Calculated properties

crystal  space group  system  method  remark  result
HgZnTe2  No. 8  at 300 K  r2SCAN+rVV10  -  frequency at 50% cumulative lattice thermal conductivity for 100 nm grains 38 cm⁻¹; frequency at 90% cumulative lattice thermal conductivity for 100 nm grains 81 cm⁻¹
Sr3NiFe2O9  No. 164  -  r2SCAN+U  -  mean Bader atomic volume of strontium 14.9 Å^3; mean Bader atomic volume of nickel 7.3 Å^3; mean Bader atomic volume of iron 6.4 Å^3; mean Bader atomic volume of oxygen 11.5 Å^3
gamma-bismuth triborate  -  nitrogen replacing oxygen, site 4e at 0.15 0.63 0.62  r2SCAN with HSE06 band edges  -  zero-phonon line (ZPL) for electron capture at q = 0 2.86 eV; reorganization energy for electron capture by the q = 0 defect 1.58 eV; mean energy of the phonons coupled to electron capture by a center of charge 0 99 meV; classical electron capture barrier for charge state 0 0.26 eV; luminescence band maximum for radiative capture of an electron by the defect with charge 0 1.29 eV; emission bandwidth at 300 K for electron capture by a center of charge 0 0.95 eV
niobium oxytrifluoride  No. 19  -  r2SCAN  -  unsigned quadrupole coupling constant (QCC) of O 1.12 MHz; highest-frequency O NQR line 0.329 MHz
Rb2Hg2SnTe4  C2/m  Sn vacancy, in the growth that favours it most  r2SCAN+rVV10 with HSE06 band edges  further charges may be stable  E_form at the VBM (q = -1) 0.57 eV; E_form at the VBM (q = -2) 0.66 eV
Co2RhNi3Mg6  No. 71  -  r2SCAN  -  D_calc 5.473 g/cm3; mean distance to the closest neighbouring atom 2.596 Å; lattice constant a 4.265 Å; b lattice parameter 6.033 Å; c 12.80 Å; mean Mg-site bond distance (CN = 14) 2.785 Å
green phase Lu211  -  -  r2SCAN+U  -  hull distance 0.0 meV per atom; D_calc 8.86 g/cm3
Cs2LiInF6  No. 164  +2.25% shear strain between [11-20] and [0001]  r2SCAN+rVV10  -  calculated band gap Eg 6.56 eV
YPdGa2Al  No. 119  -  r2SCAN  -  elastic stiffness C11 153 GPa; elastic stiffness C12 70.1 GPa; elastic stiffness C13 80.1 GPa; elastic stiffness C33 189 GPa; elastic stiffness C44 51.2 GPa; elastic stiffness C66 53.9 GPa
Ba2NiNbO6  No. 225  -  r2SCAN+U  -  V/N 13.1 Å3/atom
AuV2O6  No. 2  -  r2SCAN+U  -  valence-band separation Ev1 − Ev2 within the VBM spin channel 1.48 eV
C12H12F8I2N2  No. 14  -  r2SCAN+rVV10  -  hull distance 344 meV per atom; E_coh per atom 4.41 eV per atom; D_calc 2.38 g/cm3; heat of formation with spin-orbit effects included -0.517 eV per atom
zincospiroffite (Zn2Te3O8)  -  -  r2SCAN  -  mh* at 10° from [10−1] 3.7 m₀; hole effective mass along b 5.5 m₀; mh* at 14° from [101] 10 m₀
Ba2MnTiO6  No. 225  -  r2SCAN+SOC  -  MAE per unit volume -0.030 MJ/m³; MCA energy -0.023 meV per magnetic atom
LiAlB14  No. 74  -  r2SCAN  -  RMS atomic displacement (B, a axis, 298 K) 0.056 Å; b-axis RMS displacement of B at 298 K 0.058 Å; B c-axis RMS displacement at 298 K 0.057 Å
Li2US3  No. 12  -  HSE06  -  calculated direct band gap 2.29 eV
RbSrCrCl6  No. 163  -  r2SCAN+U+rVV10  -  unsigned quadrupole coupling constant (QCC) of Sr 34.1 MHz; highest-frequency Sr NQR line 5.68 MHz; zz component of the Cr electric-field-gradient tensor in its principal axis system -0.162 ×10²¹ V/m²; quadrupole asymmetry parameter for chromium 0.00; unsigned quadrupole coupling constant (QCC) of Cr 0.589 MHz; highest-frequency Cr NQR line 0.294 MHz
Sc6SiSe5  C2/m  -  r2SCAN  -  plasma frequency 3.58 eV; square root of the mean-square Fermi velocity 4.44 ×10⁵ m/s; figure of merit ρ0λ 18.1 ×10⁻¹⁶ Ω m²; lowest plasma frequency ωp 3.26 eV; largest intraband plasma frequency 3.87 eV; electrical resistivity times electron mean free path (ρ·λ) for transport along the best axis 16.1 ×10⁻¹⁶ Ω m²
CaZnSi  No. 194  p-type conduction  HSE06+SOC  -  thermopower at 900 K for a doping level of 1e+18 cm⁻³ -18 μV K⁻¹; thermopower at 900 K for a doping level of 1e+19 cm⁻³ -16 μV K⁻¹; thermopower at 900 K for a doping level of 1e+21 cm⁻³ 40 μV K⁻¹
C8H7BrO3  C2/c  -  r2SCAN+rVV10  -  mean Bader atomic volume of carbon 9.3 Å^3; mean Bader atomic volume of hydrogen 5.7 Å^3; mean Bader atomic volume of oxygen 16.3 Å^3; mean Bader atomic volume of bromine 33.6 Å^3
SrMg2(AsO4)2  No. 2  at 600 K  r2SCAN  -  frequency at 50% cumulative lattice thermal conductivity for 100 nm grains 60 cm⁻¹; frequency at 90% cumulative lattice thermal conductivity for 100 nm grains 228 cm⁻¹
ErRhIn  No. 189  -  r2SCAN  -  width of the energy range where the principal components of Re ε differ in sign 0.00 eV; mean imaginary dielectric constant ε₂ due to interband transitions at wavelengths of 800 to 2500 nm 47
KLaSiS4  No. 4  -  r2SCAN and r2SCAN+rVV10  signs depend on the cell's orientation  EO coefficient r41 0.11 pm/V; EO coefficient r63 -0.03 pm/V
C20H18CdN8O10  No. 2  -  r2SCAN+rVV10  -  first-neighbor distance r(O–H) 0.97 Å; first-neighbor distance r(N–H) 1.03 Å; first-neighbor distance r(C–H) 1.09 Å; first-neighbor distance r(C–N) 1.16 Å; first-neighbor distance r(C–O) 1.21 Å; shortest C–C bond length 1.39 Å
SnSb2Te4/MoSeTe bilayer  -  -  r2SCAN+rVV10 with HSE06 band edges  -  conduction band offset (top layer relative to the bottom layer) -0.934 eV
CsCl(100) on top of InGaSb2(001) [zincblende (100)]  -  -  r2SCAN+rVV10  -  work of separation W_sep 0.23 J/m²; minimum atom–atom distance between film and substrate 2.78 Å; potential step due to the interface dipole -1.61 eV
SrAl2SiSn  P3m1  -  N12  -  electronic DOS in a window of about ±0.2 eV centered on the Fermi energy 0.252 states/eV per atom
Ba6RhPd2  No. 58  -  r2SCAN  -  μ_0M_s 0.009 T; spin polarisation at the Fermi level -13 %
cesium silver antimony chloride double perovskite  -  -  r2SCAN+rVV10 shifted to the HSE06 gap  -  long-wavelength index of refraction 2.07; electronic contribution to the dielectric constant 4.28; n at 589 nm 2.22; absorption threshold for vertical transitions at α = 1 μm⁻¹ 3.26 eV; calculated E_onset − Eg 1.11 eV; absorption threshold for vertical transitions at α = 10 μm⁻¹ 3.26 eV
C15H16INO  P-1  -  r2SCAN+rVV10  -  electron mass 4° off the a-axis 1.1 m₀; electron effective mass at 4° from the normal to the ac plane 5.8 m₀
YbRh(CO3)2  No. 2  -  r2SCAN  -  Yb magnetic moment -0.50 μB; Rh magnetic moment 1.13 μB
monoclinic silver carbonate  -  sodium replacing silver, in equilibrium with the phases into which the crystal would decompose  r2SCAN with HSE06 band edges  -  E_form at the VBM (q = 0) 0.34 eV